Simulation summary

compound & space group & case & theory & remark & result \\
\hline
Tl2HgSiSe4 & I-42m & electrons & HSE06+SOC & - & Seebeck coefficient (1e+18 cm⁻³ doping, 300 K) -416 uV/K; Seebeck coefficient (1e+19 cm⁻³ doping, 300 K) -226 uV/K; Seebeck coefficient (1e+20 cm⁻³ doping, 300 K) -86 uV/K \\
Ca4PdAg2 & R-3m & - & r2SCAN meta-GGA & - & ε_1 at 633 nm -8.8; ε″(633 nm) 7.9 \\
Ba3Sc2TeO9 & P63mc & at 600 K & r2SCAN meta-GGA & - & lattice thermal conductivity κ_L in the a direction 1.5 W m⁻¹ K⁻¹; b-axis lattice thermal conductivity 1.5 W m⁻¹ K⁻¹; lattice thermal conductivity along the c axis 1.2 W m⁻¹ K⁻¹ \\
YSbO4 & P-1 & - & r2SCAN meta-GGA & - & average electron effective mass 0.56 m_0 \\
HgMnSe2 & R-3m & - & r2SCAN+rVV10 & - & ε_1 at 633 nm 4.7; ε″(633 nm) 14 \\
amorphous La50Y22Hf16Zr12 oxide & - & - & r2SCAN meta-GGA & a learned potential made the glass & static dielectric constant 23.098 \\
Co2GaAl & Fm-3m & - & r2SCAN meta-GGA & - & cobalt 3d density of states at the Fermi energy per eV per cobalt atom 0.31; gallium 4s density of states at the Fermi energy per eV per gallium atom 0.007; gallium 4p density of states at the Fermi energy per eV per gallium atom 0.090; aluminum 3p density of states at the Fermi energy per eV per aluminum atom 0.073 \\
Ni5Si & P-62m & uniaxial [11-20] strain of +2.25% & vdW-DF3-opt2 & - & D(E) averaged from about 0.2 eV below to about 0.2 eV above E_F 1.234 states/eV per atom \\
ScZr2Rh & P4mm & - & r2SCAN meta-GGA & - & volume-normalized absorption cross section of a small nanosphere in water (400–700 nm) 17 μm²/μm³; volume-normalized absorption cross section of a small nanosphere in water (700–1350 nm) 4.5 μm²/μm³ \\
C0.38Si0.38H0.24 glass (ρ = 1.773 g/cm³) & - & - & r2SCAN+rVV10 & a learned potential made the glass & harmonic c_V at 500 K 1.16 kJ/(kg K); harmonic c_V at 600 K 1.25 kJ/(kg K) \\
VWIrPt & Pmmm & - & r2SCAN meta-GGA & - & atomic volume 14.4 Å³/atom \\
AcCuIrO5 & P-1 & - & r2SCAN meta-GGA & - & ΔH_f -1.76 eV atom⁻¹ \\
MgHf5Co6 & Immm & - & r2SCAN meta-GGA & - & magnetization 0.26 T; spin polarization of the density of states at the Fermi level 69 % \\
Na2YbCdSb2 & Pmc21 & n-type carriers & r2SCAN+SOC & The undoped crystal's own electrons and holes change the coefficient by 10 μV/K or more up to 10²⁰ per cm³ at 300 K, up to 10²⁰ at 600 K and up to 10²¹ at 900 K, and the second set's often at heavier doping and lower temperature too. Those values hang on the overlap, and on giving electrons and holes the same relaxation time. r2SCAN can close a real gap. HSE06 gives these bands a gap of 0.68 eV & Seebeck coefficient (1e+18 cm⁻³ doping, 600 K) -116 uV/K; Seebeck coefficient (1e+19 cm⁻³ doping, 600 K) -116 uV/K; Seebeck coefficient (1e+20 cm⁻³ doping, 600 K) -113 uV/K; Seebeck coefficient (1e+21 cm⁻³ doping, 600 K) -80 uV/K \\
La2Mo2O7 & Pnnm & neutral Mo vacancy, molybdenum chemical potential at its upper limit & r2SCAN+U & - & change in net magnetisation 2 μ_B \\
CoNiPt & P21/m & - & r2SCAN meta-GGA & - & nearest-neighbour Ni–Ni distance 2.45 angstrom; minimum Co–Ni interatomic distance 2.52 angstrom; minimum Ni–Pt interatomic distance 2.53 angstrom \\
low-temperature 2H-BaMnO3 & - & - & r2SCAN+U & - & bulk elastic modulus 75 GPa \\
Cs2PdS2 & Immm & - & mBEEF & - & ΔH_f -1.03 eV atom⁻¹ \\
ZnAl2Se3S & P1 & n-type carriers & HSE06+SOC & - & Seebeck coefficient (1e+18 cm⁻³ doping, 900 K) -495 uV/K; Seebeck coefficient (1e+19 cm⁻³ doping, 900 K) -304 uV/K; Seebeck coefficient (1e+20 cm⁻³ doping, 900 K) -167 uV/K \\
WRu2Ir & Ama2 & - & r2SCAN meta-GGA & - & tungsten 5d occupation number per atom 4.8; E_F-referenced center of mass of the occupied W 5d partial DOS -3.15 eV; ruthenium 4d occupation number per atom 7.2; E_F-referenced center of mass of the occupied Ru 4d partial DOS -2.93 eV; iridium 5d occupation number per atom 7.8; E_F-referenced center of mass of the occupied Ir 5d partial DOS -3.75 eV \\
TaNb4S8 & P63/mmc & - & r2SCAN meta-GGA & - & Ta atomic magnetic moment μ(Ta) 0.55 μ_B \\
Nb2IrSi2 & P4/mbm & - & r2SCAN meta-GGA & - & ω_p 2.88 eV; root mean square (RMS) electron velocity on the Fermi surface 2.33 ×10⁵ m/s; resistivity–mean free path product (ρλ) 14.6 ×10⁻¹⁶ Ω m²; smallest intraband plasma frequency 2.70 eV; ω_p,max 3.21 eV; resistivity–mean free path product along the best axis 12.1 ×10⁻¹⁶ Ω m² \\
Ga5Al3Sb8 & Amm2 & B replacing Al (site 2 of 2), site fraction 1/6 & r2SCAN meta-GGA & - & a 4.314 angstrom; b lattice parameter 17.22 angstrom; lattice constant c 12.17 angstrom; ⟨d_NN⟩ (dopant site, 4-fold coordination) 2.366 angstrom; volume change per atom -2.808 % \\
Y3ScSi2 & Immm & - & r2SCAN meta-GGA & - & volume-normalized absorption cross section of a small nanosphere in water (400–700 nm) 18 μm²/μm³; volume-normalized absorption cross section of a small nanosphere in water (700–1350 nm) 5.5 μm²/μm³ \\
K3LiHf2S6 & C2/m & - & r2SCAN meta-GGA & - & distance to the convex hull 0.0 meV per atom; cohesive energy 4.63 eV atom⁻¹; calculated density 4.05 g cm⁻³; formation energy with SOC -1.742 eV atom⁻¹ \\
C29H33BNO2P & P1 & - & r2SCAN+rVV10 & - & zz component of the N electric-field-gradient tensor in its principal axis system -11.7 ×10²¹ V/m²; asymmetry parameter of the electric field gradient at N 0.08; absolute value of eQV_zz/h at the nitrogen nucleus 5.78 MHz; highest ν_NQR(N) 4.45 MHz \\
SrPbF4 & P4/mmm & - & r2SCAN meta-GGA & - & zz component of the F electric-field-gradient tensor in its principal axis system -1.16 ×10²¹ V/m²; asymmetry parameter of the electric field gradient at F 0.95 \\
KBeScSe3 & Cmcm & - & r2SCAN meta-GGA & - & average electron effective mass 0.80 m_0 \\
GeSi5 & I-4m2 & uniaxial [110] strain of -1% & r2SCAN meta-GGA & - & energy difference ΔE with respect to the unstrained lattice 0.844 meV per atom; uniaxial stress σ (positive in tension) -1.293 GPa \\
MnPd4In3 & P4/mmm & - & r2SCAN meta-GGA & - & total magnetic moment per atom 0.55 μ_B/atom \\
NbVTe4 & P-3m1 & superlattice with 1/1 periodicity & DFT-LDA & - & D(E) averaged from about 0.4 eV below to about 0.4 eV above E_F 0.771 states/eV per atom; spin polarization around the Fermi energy 9.79 %; max. atomic spin moment m_s 0.613 μ_B \\
Ti4N & C2/m & double counting: fixed, bands: pbesol, kelvin: 600 & PBEsol+DMFT at 600 K with a fixed double counting, paramagnetic & - & DMFT gap in the paramagnetic phase 0.0 eV; m*/m_band (DMFT) 1.18; coefficient of the T-linear electronic heat capacity per formula unit in DMFT 7.6 mJ/(mol K²); largest long-time local moment (z component, paramagnetic DMFT) 0.11 μ_B; largest instantaneous local magnetic moment along one axis from DMFT 1.62 μ_B \\